Q: What does r2SCAN give for BaYCuS3 (Cmcm)?
A: The average frequency weighted by the Ba partial VDOS is 83 1/cm, the average frequency weighted by the Y partial VDOS is 150 1/cm, the average frequency weighted by the Cu partial VDOS is 115 1/cm and the average frequency weighted by the S partial VDOS is 231 1/cm.

Task: estimate the r2SCAN result for InMg (R-3m, rhombohedral).
Answer: number of 5s electrons per indium atom in filled states 1.5, indium 5s band centre (filled states only, Fermi level at zero) -5.15 eV, number of 5p electrons per indium atom in filled states 2.7 and indium 5p band centre (filled states only, Fermi level at zero) -2.87 eV

Task: estimate the HSE06 result for the As-P pair (As_{Si}–P_{Si}) in zinc-blende Si0.5Ge0.5 (F-43m, cubic) (ordered alloy) (remark: As_Si–P_Si(+1) can rearrange into a lower defect; As_Si–P_Si can rearrange into a lower defect).
Answer: net spin magnetic moment ms at defect charge +1 1 Bohr magnetons

Task: estimate the r2SCAN result for W3V3Ge2 (R32, rhombohedral).
Answer: average volume per atom 14.2 Å³/atom